DFT results

* GaAlBP3 [Imm2]: DFT (r2SCAN) conventional cell volume 207.1 Å³, number of atoms in the cell 12
* Zr2CoNiBi2 [P-4m2]: vdW-DF3-opt2 conventional cell volume 119.1 Å³, number of atoms in the cell 6
* As1 Na2 P1 Zn2 [#187]: WC conventional cell volume (6 atoms) 124.1 Å³
* In1 N4 Zr3 [#221]: DFT-LDA conventional cell volume (Z = 1) 95.45 Å³
* O8 V3 Zn2 [#186]: r2SCAN+U conventional cell volume (Z = 2) 274.0 Å³
* sodium metaniobate (phase Q): DFT (r2SCAN) conventional cell volume (Z = 4) 237.8 Å³
* NiHfSnS3 [Cmcm]: r2SCAN+rVV10 conventional cell volume (Z = 4) 466.6 Å³
* As2 Ge1 Mg1 O8 [#12]: MACE-MPA-0 (machine-learned potential) conventional cell volume 287.8 Å³, number of formula units Z 2
* B6 Mn1 Ti2 [#166]: DFT (r2SCAN) conventional cell volume (hexagonal axes) 226.8 Å³, number of atoms in the cell 27
* Ba8CdGe3 [Pm]: DFT (r2SCAN) conventional cell volume (Z = 1) 487.1 Å³
* Ag1 Se1 [#12]: rVV10 conventional cell volume 182.4 Å³, number of atoms in the cell 8, volume per atom 22.80 Å³
* nickel monosilicide [#59]: PET-OMat-S (machine-learned potential) conventional cell volume 46.27 Å³, number of formula units Z 2